With DFT-PBEsol, we obtain for a nanosheet of ZrTe2O8 a mean NN distance of 1.840 Å, a separation of the outermost nuclei along the surface normal of 7.492 Å, an a-axis lattice constant of 5.804 Å and a mean distance between the tellurium site and the 4 closest atoms of 1.828 Å.

Calculations on RbO2 in I4/mmm (on the lattice of BaO2) with DFT-PBEsol yield a mean NN distance of 1.795 Å and a mean distance between the rubidium site and the 10 closest atoms of 2.742 Å.

Calculations on LaOs2Si2 in I4/mmm (on the lattice of LaCo2Si2) with DFT-PBEsol yield a mean NN distance of 2.486 Å and a mean distance between the osmium site and the 4 closest atoms of 2.348 Å.

Calculations on Mo in Im-3m (+1.5% shear strain between [001] and [110]) with DFT-PBEsol yield a mean NN distance of 2.691 Å, a smallest first-neighbour distance of molybdenum of 2.691 Å and a longest center-to-vertex distance in the Mo coordination polyhedron of 2.729 Å.

With DFT-PBEsol, we obtain for Nb4Si2CN in P-3m1, #164 (fixed Nb4Al2CN cell) a mean NN distance of 2.349 Å and a mean distance between the silicon site and the 12 closest atoms of 2.923 Å.

Calculations on ZrTiN2 in P-6m2, #187 (fixed ZrMoN2 cell) with DFT-PBEsol yield a mean NN distance of 2.187 Å and a mean distance between the titanium site and the 6 closest atoms of 2.160 Å.

Calculations on Mg2TiO4 in Fd-3m, #227 (fixed Mg2SiO4 cell) with DFT-PBEsol yield a mean NN distance of 1.852 Å and a mean distance between the titanium site and the 4 closest atoms of 1.796 Å.

Calculations on VNbCB in R3m (on the lattice of VNbCN) with DFT-PBEsol yield a mean NN distance of 2.102 Å and a mean distance between the boron site and the 6 closest atoms of 2.162 Å.

Calculations on TaWNb2 in Fm-3m (on the lattice of TaWMo2) with DFT-PBEsol yield a mean NN distance of 2.742 Å and a mean distance between the niobium site and the 8 closest atoms of 2.742 Å.

Calculations on TaW2 in I4/mmm, #139 (fixed TaNi2 cell) with DFT-PBEsol yield a mean NN distance of 2.566 Å and a mean distance between the tungsten site and the 10 closest atoms of 2.574 Å.

With DFT-PBEsol, we obtain for rock-salt PbSe (-3% strain along [001], no Poisson relaxation) a mean NN distance of 2.960 Å, a smallest first-neighbour distance of lead of 2.960 Å and a longest center-to-vertex distance in the Pb coordination polyhedron of 3.052 Å.

Calculations on FeB-type TiSi(1 0 0) in Pnma, #62 (9.8 Å thick film) with DFT-PBE yield a mean NN distance of 2.465 Å, a distance between the top and bottom atomic planes of the slab of 8.174 Å and a smallest interatomic separation of 2.388 Å.

Calculations on a sheet of BiSb3Se3Te3 in Pm (2 layers) with PBE+D3(BJ) yield a mean NN distance of 2.931 Å, a separation of the outermost nuclei along the surface normal of 17.12 Å and a mean interlayer spacing ⟨d⟩ of 9.787 Å.

With DFT-PBEsol, we obtain for C54 TiSi2 (+2% (001) biaxial strain, out-of-plane dimension fixed) a mean NN distance of 2.538 Å, a smallest first-neighbour distance of silicon of 2.532 Å and a longest center-to-vertex distance in the Si coordination polyhedron of 2.820 Å.

With DFT-PBEsol, we obtain for Ga2S3 in R-3c, #167 (fixed In2S3 cell) a mean NN distance of 2.607 Å and a mean distance between the gallium site and the 6 closest atoms of 2.613 Å.

Calculations on CdHgS2 in Pmn2_1, #31 (fixed CdHgSe2 cell) with DFT-PBE yield a mean NN distance of 2.684 Å and a mean distance between the sulfur site and the 4 closest atoms of 2.698 Å.